Simulation summary

Formula & Space group & expt. & Method & Isochoric heat capacity (50 K) [J/(mol K)] & Isochoric heat capacity (100 K) [J/(mol K)] & Isochoric heat capacity (200 K) [J/(mol K)] & Isochoric heat capacity (298 K) [J/(mol K)] & Isochoric heat capacity (600 K) [J/(mol K)] & Isochoric heat capacity (1000 K) [J/(mol K)] \\
\hline
cadmium monoxide (CdO) & P3m1, No. 156 & CdO (NaCl type, Fm-3m): heat capacity = 43.639 J/(mol K) (298.15 K) & DFT-r2SCAN & 14.0 & 23.2 & 36.4 & 42.6 & 47.8 & 49.2 \\
Sr2MgSbAs & Cmc21, No. 36 & - & r2SCAN+rVV10 & 49.5 & 91.0 & 114.0 & 119.5 & 123.5 & 124.0 \\
cubic antiperovskite K3OI & - & - & r2SCAN+rVV10 & 58.0 & 92.5 & 114.0 & 119.5 & 123.5 & 124.0 \\
TlAlS2 & C2/c, No. 15 & - & r2SCAN+rVV10 & 36.4 & 56.4 & 79.2 & 88.4 & 96.8 & 98.8 \\
kagome iron monostannide (FeSn) & - & - & DFT-r2SCAN & 15.0 & 32.6 & 44.2 & 47.2 & 49.2 & 49.6 \\
K2CoO2 & P21/c, No. 14 & - & r2SCAN+U & 33.5 & 70.0 & 98.0 & 109.5 & 120.0 & 123.0 \\
olivine-type LiInSiO4 & - & - & DFT-r2SCAN & 13.3 & 45.5 & 94.5 & 122.5 & 156.1 & 167.3 \\
BaGd2Se4 & Pnma, No. 62 & - & r2SCAN+rVV10 & 78.4 & 136.5 & 163.8 & 169.4 & 173.6 & 174.3 \\
CaGa4O7 & Pmn21, No. 31 & - & DFT-r2SCAN & 46 & 104 & 179 & 223 & 275 & 290 \\
MgInAlTe4 & I-4, No. 82 & - & r2SCAN+rVV10 & 75.6 & 121.1 & 155.4 & 165.2 & 172.2 & 173.6 \\
ZnS & P3m1 & ZnS (sphalerite, F-43m): heat capacity = 11 cal/(mol K) (298 K) & DFT-r2SCAN & 11.6 & 25.4 & 40.2 & 45.0 & 48.6 & 49.4 \\
AgAuF4 & I4/mcm & - & DFT-r2SCAN & 46.2 & 82.2 & 115.8 & 130.2 & 144.0 & 147.6 \\